ScZr<sub>4</sub> [I4/m] was studied in r²SCAN, where its energy above hull (E<sub>hull</sub>) equals 82 meV/atom, its atomization energy per atom equals 5.29 eV/atom, its electronic density of states at the Fermi level N(E<sub>F</sub>) equals 1.47 per eV per atom, its unenhanced Sommerfeld coefficient γ equals 17.40 mJ/(mol K²) and its mass density equals 5.82 g cm⁻³. Ba<sub>4</sub>Zn<sub>3</sub>Si<sub>5</sub> [P-6m2] was studied in r²SCAN, where its energy above hull (E<sub>hull</sub>) equals 43 meV/atom, its atomization energy per atom equals 3.44 eV/atom, its electronic density of states at the Fermi level N(E<sub>F</sub>) equals 0.39 per eV per atom, its unenhanced Sommerfeld coefficient γ equals 11.0 mJ/(mol K²) and its mass density equals 4.62 g cm⁻³. TlAg<sub>2</sub>AsSe<sub>4</sub> [I222] was studied in r²SCAN+rVV10, where its energy above hull (E<sub>hull</sub>) equals 23 meV/atom, its atomization energy per atom equals 2.99 eV/atom, its electronic density of states at the Fermi level N(E<sub>F</sub>) equals 0.02 per eV per atom, its unenhanced Sommerfeld coefficient γ equals 0.40 mJ/(mol K²), its mass density equals 6.52 g cm⁻³ and its E<sub>form</sub> (SOC) equals -0.153 eV/atom. Within r²SCAN, Fe2Ni [Cmcm] is found to have a vibrational entropy at 50 K of 3.9 J/(mol K), a vibrational entropy at 100 K of 20.1 J/(mol K), a vibrational entropy at 200 K of 55.5 J/(mol K), a vibrational entropy at 298 K of 81.6 J/(mol K), a vibrational entropy at 600 K of 131.4 J/(mol K) and a vibrational entropy at 1000 K of 169.2 J/(mol K). SrCaTeSe [R3m] was studied in r²SCAN+rVV10, where its vibrational entropy at 50 K equals 20.8 J/(mol K), its vibrational entropy at 100 K equals 62.8 J/(mol K), its vibrational entropy at 200 K equals 122.4 J/(mol K), its vibrational entropy at 298 K equals 160.4 J/(mol K), its vibrational entropy at 600 K equals 228.8 J/(mol K) and its vibrational entropy at 1000 K equals 279.6 J/(mol K). Within PBEsol+DMFT, PdSi2 [I4/mcm] is found to have a Sommerfeld constant of 2.523 mJ/(mol K²). Within PBEsol+DMFT, ZrTi4Co [P4/mmm] is found to have a Sommerfeld constant of 16.668 mJ/(mol K²). Within r²SCAN, the praseodymium cobalt phosphide PrCo5P3 [Pnma, #62] is found to have an energy above hull (E<sub>hull</sub>) of 17 meV/atom, an electronic density of states at the Fermi level N(E<sub>F</sub>) of 0.26 per eV per atom, an unenhanced Sommerfeld coefficient γ of 5.40 mJ/(mol K²), a mass density of 7.74 g cm⁻³ and a μ<sub>net</sub> without 4f moments of 0.00 μB per formula unit. Within r²SCAN+rVV10, SiTeS [P21/c] is found to have a vibrational entropy at 50 K of 17.1 J/(mol K), a vibrational entropy at 100 K of 39.3 J/(mol K), a vibrational entropy at 200 K of 72.6 J/(mol K), a vibrational entropy at 298 K of 96.9 J/(mol K), a vibrational entropy at 600 K of 145.2 J/(mol K) and a vibrational entropy at 1000 K of 182.7 J/(mol K). AuInO<sub>2</sub> [R-3m] was studied in r²SCAN, where its vibrational entropy at 50 K equals 15.6 J/(mol K), its vibrational entropy at 100 K equals 38.4 J/(mol K), its vibrational entropy at 200 K equals 76.8 J/(mol K), its vibrational entropy at 298 K equals 106.8 J/(mol K), its vibrational entropy at 600 K equals 168.8 J/(mol K) and its vibrational entropy at 1000 K equals 218.0 J/(mol K). Within PBEsol+DMFT, NbCrN [P4/nmm] is found to have a Sommerfeld constant of 3.042 mJ/(mol K²). the cesium mercury tin telluride Cs2HgSnTe4 [I-42m, #121] was studied in PBEsol, where its minimum optical phonon frequency ω<sub>min</sub> at the Γ point (imaginary modes negative) equals 26.61 cm⁻¹, its isotropically averaged linear thermal expansion coefficient (TEC) at room temperature equals 27.94 10⁻⁶/K, its linear thermal expansivity normal to the c-axis at room temperature equals 33.32 10⁻⁶/K, its linear expansion coefficient α<sub>∥c</sub> at room temperature equals 17.19 10⁻⁶/K, its Grüneisen coefficient at a temperature of 300 K equals 1.264 and its C<sub>p</sub> at room temperature equals 202.56 J/(mol K). NiSbSn [R-3m] (-0.5% biaxial strain in the (0001) plane) was studied in PBEsol+DMFT, where its Sommerfeld constant equals 3.975 mJ/(mol K²). Within PBEsol+DMFT, Pd<sub>5</sub>Ag<sub>2</sub>Sb [I4/mmm] is found to have a Sommerfeld constant of 7.264 mJ/(mol K²). AgAu<sub>4</sub>Zn<sub>15</sub> [P4/mmm] was studied in r²SCAN, where its energy above hull (E<sub>hull</sub>) equals 51 meV/atom, its atomization energy per atom equals 2.03 eV/atom, its electronic density of states at the Fermi level N(E<sub>F</sub>) equals 0.23 per eV per atom, its unenhanced Sommerfeld coefficient γ equals 11.0 mJ/(mol K²), its mass density equals 10.52 g cm⁻³ and its E<sub>form</sub> (SOC) equals -0.110 eV/atom. TiO<sub>2</sub>-SiO<sub>2</sub> glass (molar ratio 90:10) was studied in r²SCAN+rVV10 (remark: a learned potential made the glass), where its S<sub>vib</sub> at room temperature equals 2.01 k_B per atom and its zero-point energy (ZPE) equals 77.8 meV/atom.